{"compound": "C6Br4S4", "space_group": "P2_1/c, No. 14", "method": "r2SCAN+D3(BJ)", "electron effective mass [m_e]": 1.65}
{"compound": "junction between ZnxMg1−xSe (x = 0.8125) and GaAs (substrate: GaAs(110))", "method": "HSE06 + spin-orbit coupling", "remark": "this method failed a lab check: barrier for electrons", "electron barrier from the first layer into the second [eV]": -0.106}